With r²SCAN, we obtain for Al₆CoGe₂ (P6̄2c) (remark: doubtful: a label or description may not fit the structure that was computed) a total energy with respect to the P6̄2m configuration with 50% unlike-atom pairs of 191.8 meV atom⁻¹.